{"formula": "Rh2Pd3", "sg": "I4/mmm, #139", "case": "lattice parameters set to Rh2Ni3 values", "xc": "PET-OMat-S (machine-learned potential)", "lowest optical phonon at the zone centre (negative if imaginary) [cm⁻¹]": 141.0}
{"formula": "MnNi5", "sg": "P-62m, #189", "xc": "DFT-PBEsol", "lowest optical phonon at the zone centre (negative if imaginary) [cm⁻¹]": 153.0}
{"formula": "Zr2PdAu3", "sg": "P4mm, #99", "xc": "MACE-MPA-0 (machine-learned potential)", "lowest optical phonon at the zone centre (negative if imaginary) [cm⁻¹]": 69.48}
{"formula": "H", "sg": "P63/mmc, #194", "case": "at 1 GPa", "xc": "r²SCAN+D3(BJ)", "remark": "doubtful: two programs disagree under rVV10", "lowest optical phonon at the zone centre (negative if imaginary) [cm⁻¹]": -211.8}